Calculated properties

intermetallic LiSmSn$_2$ [Cmcm, no. 63] by r2SCAN meta-GGA → N_5d(E$_F$) of Sm in states/(eV·Sm atom) 0.48, N_5s(E$_F$) of Sn in states/(eV·Sn atom) 0.046, N_5p(E$_F$) of Sn in states/(eV·Sn atom) 0.22